Q: What does r²SCAN+rVV10 give for monoclinic Ho2Sb5 (holmium antimonide) (P2_1/m, no. 11)?
A: The average interband contribution to Im(ε) in the 800–2500 nm range is 35.